DFT results

DFT (r2SCAN) gives AlPd4SnY2 [P-3m1, trigonal] a states at Fermi level with spin-orbit coupling of 0.57 per eV per atom.

DFT (r2SCAN) predicts that Ge2TaNbS4 [P-6m2] has a states at Fermi level with spin-orbit coupling of 0.28 per eV per atom.

DFT (r2SCAN) predicts that Ru2TaAl [P4/mmm] has a states at Fermi level with spin-orbit coupling of 0.09 per eV per atom and a cohesive energy with spin-orbit coupling of 6.59 eV/atom.

DFT (r2SCAN) gives Ba3Au4 [Cmcm] a states at Fermi level with spin-orbit coupling of 0.60 per eV per atom.

DFT (r2SCAN) gives In3Pt4SiY2 [P-4m2, tetragonal] a states at Fermi level with spin-orbit coupling of 0.32 per eV per atom.

DFT (r2SCAN) gives Hg2Sr3 [P4/mbm, tetragonal] a states at Fermi level with spin-orbit coupling of 0.73 per eV per atom.

DFT (r2SCAN) predicts that B2 MgYb has a states at Fermi level with spin-orbit coupling of 2.03 per eV per atom.

DFT (r2SCAN) predicts that Ir2TiV [P4/mmm, tetragonal] has a states at Fermi level with spin-orbit coupling of 0.73 per eV per atom and a cohesive energy with spin-orbit coupling of 6.25 eV/atom.

DFT (r2SCAN) predicts that AlPt5Zn2 [Pbam, orthorhombic] has a states at Fermi level with spin-orbit coupling of 0.36 per eV per atom and a cohesive energy with spin-orbit coupling of 4.67 eV/atom.

DFT (r2SCAN) gives Au3Ga4InSr2 [P-4m2, tetragonal] a states at Fermi level with spin-orbit coupling of 0.39 per eV per atom.

DFT (r2SCAN) predicts that CoGe2IrY [I-4m2, tetragonal] has a states at Fermi level with spin-orbit coupling of 0.46 per eV per atom.

DFT (r2SCAN) gives Ba6IrAg [P-31c] a states at Fermi level with spin-orbit coupling of 0.74 per eV per atom.

DFT (r2SCAN) predicts that Ag4Au5Sn [P4/mmm, tetragonal] has a states at Fermi level with spin-orbit coupling of 0.28 per eV per atom.

DFT (r2SCAN) predicts that LaOTe2V [C2/m, monoclinic] has a states at Fermi level with spin-orbit coupling of 0.40 per eV per atom.

DFT (r2SCAN) gives CoPd2Ta [Amm2, orthorhombic] a states at Fermi level with spin-orbit coupling of 0.51 per eV per atom.

DFT (r2SCAN) predicts that HfRh2Sc [P4/mmm, tetragonal] has a states at Fermi level with spin-orbit coupling of 0.74 per eV per atom and a cohesive energy with spin-orbit coupling of 6.13 eV/atom.

DFT (r2SCAN) gives LiMgO4Pt [Imma, orthorhombic] a states at Fermi level with spin-orbit coupling of 0.37 per eV per atom and a cohesive energy with spin-orbit coupling of 4.44 eV/atom.

DFT (r2SCAN) gives CrV2W [Immm, orthorhombic] a states at Fermi level with spin-orbit coupling of 0.95 per eV per atom and a cohesive energy with spin-orbit coupling of 5.08 eV/atom.

DFT (r2SCAN) predicts that Au5Ga2Zn2 [C2/m, monoclinic] has a states at Fermi level with spin-orbit coupling of 0.29 per eV per atom.

DFT (r2SCAN) gives InNi3S2Sn [R-3m, rhombohedral] a states at Fermi level with spin-orbit coupling of 0.43 per eV per atom.

DFT (r2SCAN) gives GaMg14Sn [Amm2, orthorhombic] a states at Fermi level with spin-orbit coupling of 0.38 per eV per atom.

r²SCAN+rVV10 gives Ta2Te6V [C2/m, monoclinic] a states at Fermi level with spin-orbit coupling of 0.22 per eV per atom.

DFT (r2SCAN) gives AsCTaTi [P6_3mc, hexagonal] a states at Fermi level with spin-orbit coupling of 0.19 per eV per atom.

DFT (r2SCAN) predicts that WMo4Rh5 [P4/mmm] has a states at Fermi level with spin-orbit coupling of 0.48 per eV per atom.

DFT (r2SCAN) gives Ta2NbBe9 [R-3m] a states at Fermi level with spin-orbit coupling of 0.26 per eV per atom and a cohesive energy with spin-orbit coupling of 4.91 eV/atom.

DFT (r2SCAN) predicts that PPd3Sn2 [Cmc2_1, orthorhombic] has a states at Fermi level with spin-orbit coupling of 0.30 per eV per atom.

DFT (r2SCAN) gives IrMoRh4 [Cmmm, orthorhombic] a states at Fermi level with spin-orbit coupling of 0.78 per eV per atom.

DFT (r2SCAN) gives AgAuHfTi [P4mm, tetragonal] a states at Fermi level with spin-orbit coupling of 0.54 per eV per atom.

DFT (r2SCAN) predicts that CaIn6Ir [P4/mmm, tetragonal] has a states at Fermi level with spin-orbit coupling of 0.38 per eV per atom.

DFT (r2SCAN) predicts that Mg2N6ScTa3 [C2/m, monoclinic] has a states at Fermi level with spin-orbit coupling of 0.31 per eV per atom and a cohesive energy with spin-orbit coupling of 6.31 eV/atom.

DFT (r2SCAN) gives Hf10VSb5 [I422] a states at Fermi level with spin-orbit coupling of 0.67 per eV per atom.

DFT (r2SCAN) gives AgHf4In [Cmmm, orthorhombic] a states at Fermi level with spin-orbit coupling of 0.69 per eV per atom.